Au12Ge (Im-3, No. 204)
functional: r²SCAN
mean Au Bader volume: 18.3 Å³
mean Ge Bader volume: 13.1 Å³

Mg3Pt2Zr (Pmc2_1, No. 26)
functional: r²SCAN
shear modulus: 27.6 GPa
elastic modulus: 75.8 GPa
negative ratio of transverse to axial strain: 0.37
calculated density: 8.22 g/cm³
bulk modulus (K): 98.5 GPa
elastic anisotropy (universal index): 1.1

ordered Mg0.25Cd0.75S (Pmm2, No. 25)
functional: GGA-PBEsol
calculated bandgap: 1.5 eV

GaN3Sc2 (Cmcm, No. 63)
functional: HSE
calculated min. direct gap: 1.887 eV